Formula; Symmetry; Functional; Result
GdIrBN; P4/nmm; r²SCAN; states at Fermi level with spin-orbit coupling 0.14 per eV per atom
AgGeIrO6; C2/c; r²SCAN; states at Fermi level with spin-orbit coupling 0.15 per eV per atom
Sc4Mg3Au; P4/mmm; r²SCAN; states at Fermi level with spin-orbit coupling 0.68 per eV per atom
2H-VTe2; P63/mmc; r²SCAN+rVV10; states at Fermi level with spin-orbit coupling 0.36 per eV per atom
AgAu14Ga; Amm2; r²SCAN; states at Fermi level with spin-orbit coupling 0.32 per eV per atom
WMo5; C2/m; r²SCAN; states at Fermi level with spin-orbit coupling 0.51 per eV per atom
Sr4SnSi3; Pmm2; r²SCAN; states at Fermi level with spin-orbit coupling 0.32 per eV per atom
Ta3V3B4; Amm2; r²SCAN; "states at Fermi level with spin-orbit coupling 0.30 per eV per atom; cohesive energy with spin-orbit coupling 6.91 eV/atom"
ScPtZn4; Pmma; r²SCAN; "states at Fermi level with spin-orbit coupling 0.40 per eV per atom; cohesive energy with spin-orbit coupling 2.96 eV/atom"
Ta2PtSe6; C2/m; r²SCAN+rVV10; states at Fermi level with spin-orbit coupling 0.33 per eV per atom
Sr2CuTe2F2; P-4m2; r²SCAN; states at Fermi level with spin-orbit coupling 0.31 per eV per atom
Ni8GaSb2; C2/m; r²SCAN; states at Fermi level with spin-orbit coupling 0.75 per eV per atom
SrMgPt2Sn; I-4m2; r²SCAN; states at Fermi level with spin-orbit coupling 0.43 per eV per atom
La5Pd2Au2; Cmce; r²SCAN; states at Fermi level with spin-orbit coupling 0.99 per eV per atom
Sr2IrIn2; C2/m; r²SCAN; states at Fermi level with spin-orbit coupling 0.57 per eV per atom
V6RhAu; Pm-3; r²SCAN; states at Fermi level with spin-orbit coupling 1.06 per eV per atom